When BiCrIn2S6 (space group P21/m) is calculated with r2SCAN+rVV10, the rigid-layer exfoliation energy is 89.3 meV Å⁻², the center-to-center distance between adjacent layers in the bulk is 9.87 Å and the shortest interlayer contact distance d_min is 3.11 Å.